Calculations on Dy₄B₆O₁₅ (space group C2/c, No. 15) with r2SCAN meta-GGA yield a phonon cut-off frequency ν_max of 1208 cm⁻¹, a highest zone-center longitudinal optical phonon frequency of 1208 cm⁻¹, an average phonon wavenumber of 554 cm⁻¹, a Debye temperature from the mean lattice vibrational frequency of 1062 K, a maximum phonon gap width Δω_max of 0 cm⁻¹ and a zero-point energy of 103.0 meV per atom.